SevenNet-0 (machine-learned potential) predicts that Pt2Cu3Au3 in Pm (Pm-ordered, unlike-pair fraction 33%) has an energy measured from that of the P2/m ordering with an unlike-pair fraction of 67% of 60.55 meV per atom.